First-principles data

orthorhombic lead magnesium tungstate (Pb2MgWO6) (space group Pnma, No. 62) was studied in r2SCAN, where its W a-axis RMS displacement at 298 K equals 0.066 Å, its root-mean-square displacement of tungsten atoms along b at 298 K equals 0.063 Å, its rms thermal displacement of W atoms parallel to c at 298 K equals 0.066 Å, its O a-axis RMS displacement at 298 K equals 0.095 Å, its root-mean-square displacement of oxygen atoms along b at 298 K equals 0.098 Å and its rms thermal displacement of O atoms parallel to c at 298 K equals 0.094 Å. chalcopyrite silver aluminum sulfide ((100) biaxial strain, ε = +1%) was studied in r2SCAN, where its strain energy equals 0.862 meV atom⁻¹ and its mean biaxial stress (tension positive) equals 0.671 GPa. Within HSE06, trigonal C5Si3TiW (space group P3m1, No. 156) (under uniaxial strain of -2.4% in the [11-20] direction) (remark: doubtful: the cells may differ in a second way, such as a distortion that only some of them made, so their differences needn't come from the stated change) is found to have a near-Fermi-level density of states (DOS, window half-width ≈ 0.2 eV) of 0.133 states/eV per atom, a strain energy of 2.633 meV atom⁻¹ and a longitudinal stress in uniaxial tension (+) or compression (−) of -7.410 GPa. Electrons in the conduction band of orthorhombic AsIrS (space group Pca2_1, No. 29) was studied in r2SCAN+SOC, where its thermoelectric power (TEP) at 900 K with doping of 1e+18 per cubic centimetre equals -591 uV/K, its thermoelectric power (TEP) at 900 K with doping of 1e+19 per cubic centimetre equals -394 uV/K, its thermoelectric power (TEP) at 900 K with doping of 1e+20 per cubic centimetre equals -208 uV/K and its thermoelectric power (TEP) at 900 K with doping of 1e+21 per cubic centimetre equals -108 uV/K. Within r2SCAN, tetragonal AuGa4Ge3Sr2 (space group P-4m2, No. 115) is found to have a calculated fundamental gap including spin–orbit effects of 0.00 eV. Within rVV10, trigonal AlB2P4Sb (space group P3m1, No. 156) is found to have a near-Fermi-level density of states (DOS, window half-width ≈ 0.2 eV) of 0.227 states/eV per atom. orthorhombic alumina (Al2O3) (space group Pbca, No. 61) was studied in r2SCAN, where its calculated band-gap energy equals 6.71 eV. Experimentally, Al2O3 (sapphire, R-3c) has a band gap of 9.25 eV. Within r2SCAN, tetragonal CoZn4 (space group I4/m, No. 87) is found to have an average volume per atom of 13.0 Å3/atom. Within r2SCAN, orthorhombic Pd5Pt6W (space group Immm, No. 71) is found to have an average QTAIM charge of W of 1.46 e, an average QTAIM charge of Pd of 0.05 e and an average QTAIM charge of Pt of -0.28 e. Within r2SCAN, monoclinic Ac2CaO6Tc (space group P2_1/c, No. 14) is found to have a calculated band-gap energy of 1.92 eV. Within r2SCAN+rVV10, trigonal Ca3STe2 (space group P-3m1, No. 164) is found to have a bulk-to-shear modulus ratio of 1.51, a longitudinal speed of sound of 4.76 km/s, a speed of sound (transverse waves) of 2.82 km/s, an average sound velocity of 3.13 km/s, a Debye temperature (ΘD) of 304 K and a minimum lattice thermal conductivity of 0.62 W m⁻¹ K⁻¹. monoclinic Mo2O12Y5 (space group C2/m, No. 12) (under uniaxial strain of +3% in the [100] direction) was studied in HSE06, where its highest spin magnetic moment among all atomic sites equals 0.348 Bohr magnetons. rhombohedral F12Rb6Zr (space group R-3, No. 148) was studied in r2SCAN, where its principal EFG component Vzz at the Rb site equals -3.99 ×10²¹ V/m², its electric field gradient asymmetry η at the rubidium nucleus equals 0.81, its magnitude of e²qQ/h at the Rb site equals 12.9 MHz, its highest pure quadrupole resonance frequency of rubidium equals 7.10 MHz, its principal EFG component Vzz at the Zr site equals 4.30 ×10²¹ V/m² and its electric field gradient asymmetry η at the zirconium nucleus equals 0.00. monoclinic Ba8Ir2Rh (space group C2/m, No. 12) was studied in r2SCAN+rVV10, where its principal EFG component Vzz at the Rh site equals 5.23 ×10²¹ V/m² and its electric field gradient asymmetry η at the rhodium nucleus equals 0.35. Within r2SCAN+SOC, CsRbBe2Br6 (space group C2/c) is found to have a hole-band spin splitting of 0.00 meV, a valence-band spin-splitting coefficient α of 0.00 eV Å, a conduction-electron spin splitting of 0.00 meV and a conduction band spin splitting parameter αc of 0.00 eV Å. Ni substituting for Cu in SrCuGa2Al (space group I-4m2) (1 in 5) was studied in PBEsol, where its near-Fermi-level density of states (DOS, window half-width ≈ 0.4 eV) equals 0.412 states/eV per atom. monoclinic Se2SnSr (space group Cm, No. 8) was studied in r2SCAN+rVV10, where its me* (DOS) equals 0.51 m_e, its effective density of states in the conduction band at 300 K equals 9.3e+18 per cm³, its E_CB2 − E_CB1 equals 0.37 eV, its hole effective mass mp* equals 0.15 m_e, its valence band DOS mass equals 0.24 m_e and its effective DOS Nv (T = 300 K) equals 2.9e+18 per cm³. Within r2SCAN, amorphous Fe–Hf–W–B (57 at.% Fe, 13 at.% Hf, 10 at.% W and 20 at.% B) (remark: a learned potential made the glass) is found to have a harmonic vibrational heat capacity per unit mass at 500 K of 0.312 J/(g K) and a harmonic vibrational heat capacity per unit mass at 600 K of 0.317 J/(g K). Within r2SCAN+rVV10, BaTiO3(100) (P4mm)/Pb2ZrTiO6(110) (I4mm) [perovskite (100)] is found to have an ideal work of separation of 2.59 J/m², a minimum distance across the interface d_min of 1.98 Å and an interface dipole of -2.46 eV. alpha-potassium tetrabromozincate was studied in r2SCAN+rVV10, where its ΔE_hull equals 0.0 meV atom⁻¹, its cohesive energy equals 2.95 eV/atom and its ρ_calc equals 3.44 g/cc. A Be-on-Ge antisite defect in tetragonal BeGe2N4Zn (space group I-4, No. 82) (at (0, 0, 0.5) on the 2b Wyckoff position) was studied in r2SCAN with HSE06 band edges, where its trap level Et − Ev (-/2-) equals 1.64 eV and its trap depth Ec − Et (-/2-) equals 2.18 eV. Within r2SCAN, triclinic P2RhSi3 (space group P1, No. 1) (remark: signs depend on the cell's orientation) is found to have a Pockels coefficient r52 of 0.15 pm/V, a Pockels coefficient r62 of 0.11 pm/V, a Pockels coefficient r51 of -0.09 pm/V, a Pockels coefficient r63 of 0.08 pm/V, a Pockels coefficient r41 of 0.03 pm/V and a Pockels coefficient r13 of 0.03 pm/V. Within r2SCAN, A15 Mo3Ge (space group Pm-3n) is found to have an incompressibility of 253 GPa. Within LDA, tetragonal MnZr2 (space group I4/mmm, No. 139) is found to have a near-Fermi-level density of states (DOS, window half-width ≈ 0.2 eV) of 1.211 states/eV per atom and a mean Fermi speed of 2.642 10⁵ m/s. Within SevenNet-0 (machine-learned potential), tetragonal PdSi2 (space group I4/mcm, No. 140) is found to have a wavenumber of the lowest-lying optical phonon at the Brillouin zone centre (negative if imaginary) of -143.9 1/cm. RhCuSi (space group P4/nmm) was studied in r2SCAN, where its unscreened plasma energy of the conduction electrons equals 3.99 eV, its smallest eigenvalue of the unscreened plasma frequency tensor equals 3.45 eV, its ħω of the lowest plasmon equals 19.39 eV, its solar absorptance of an opaque sample equals 48 %, its T_lum (film thickness 10 nm) equals 18 % and its hyperbolic spectral bandwidth Δ(ħω) equals 0.00 eV. Li6FeCl8 (space group I4/mmm) was studied in r2SCAN+U, where its largest sphere-integrated spin magnetic moment equals 3.61 Bohr magnetons. orthorhombic Au2Y6Zn (space group Immm, No. 71) was studied in r2SCAN, where its unscreened plasma energy of the conduction electrons equals 1.74 eV, its smallest eigenvalue of the unscreened plasma frequency tensor equals 1.45 eV, its ħω of the lowest plasmon equals 12.18 eV, its quasi-static Q_LSPR (−ε1/ε2) at 633 nm equals 0.35, its solar absorptance of an opaque sample equals 42 % and its T_lum (film thickness 10 nm) equals 31 %. monoclinic As2Cs2Ga2O (space group C2/m, No. 12) was studied in PBEsol+D3 (remark: doubtful), where its harmonic mean of the directional hole effective masses equals 0.461 m_e. Within r2SCAN+rVV10, amorphous AlCaSiOx (Al:Ca:Si = 52:35:13) (remark: a learned potential made the glass; this method failed its lab check; its conductivities tend to be low) is found to have a thermal conductivity at 600 K from Allen-Feldman theory of 1.22 W m⁻¹ K⁻¹. rhombohedral Ca3N8Nb3Ti (space group R-3m, No. 166) was studied in r2SCAN, where its CIELAB lightness equals 64, its CIELAB red-green coordinate a* equals -2, its b* equals -4 and its CIELAB chroma equals 4. Within r2SCAN, tetragonal AuRh2Y2 (space group P4/mbm, No. 127) is found to have an average volume per atom of 20.1 Å3/atom.